Compound & Space group & Functional & Formation energy from the elements [eV/atom] \\
\hline
LaTaO$_{3}$(TeO$_{3}$) & P$\bar{1}$, #2 & r2SCAN & -2.72 \\
Cu$_{2}$Al$_{2}$STe$_{3}$ & C2, #5 & HSE06 & -0.60 \\